{"compound": "HgI3", "space_group": "C2", "method": "r²SCAN+rVV10", "electron eff. mass (4° off the (100) normal) [m₀]": 0.25, "electron effective mass m_e* along the b direction [m₀]": 1.3, "electron effective mass at 4° from the c axis [m₀]": 1.3}
{"compound": "PdC8O2N2H10I2", "space_group": "P-1", "method": "r²SCAN+rVV10", "electron effective mass m_e* at 2° to [01−1] [m₀]": 0.77, "electron effective mass m_e* at 8° to [011] [m₀]": 9.7}
{"compound": "Na2MnUSe4", "space_group": "P2/m", "method": "DFT-r2SCAN", "electron effective mass m_e* along the b direction [m₀]": 2.7, "electron effective mass along [100] [m₀]": 2.9}
{"compound": "Ba3Ga2(HPO3)6", "space_group": "R-3", "method": "DFT-r2SCAN", "m_e* in the ab plane [m₀]": 0.90, "m_e*[001] [m₀]": 0.76}
{"compound": "NaCaTaS4", "space_group": "P21/m", "method": "r²SCAN+rVV10", "electron effective mass m_e* along the b direction [m₀]": 0.69, "electron effective mass m_e* at 12° to [10−1] [m₀]": 1.4, "electron effective mass m_e* at 21° to [101] [m₀]": 3.5}
{"compound": "K4NaI5", "space_group": "R-3m", "method": "r²SCAN+rVV10", "m_e* in the ab plane [m₀]": 0.33, "m_e*[001] [m₀]": 0.34}
{"compound": "CaV2O4", "space_group": "P1", "method": "r²SCAN+U", "electron eff. mass (2° off the (100) normal) [m₀]": 10, "electron effective mass m_e* along the b direction [m₀]": 23}
{"compound": "CaPu2Se4", "space_group": "I-42d", "method": "DFT-r2SCAN", "m_e* in the ab plane [m₀]": 19, "m_e*[001] [m₀]": 19}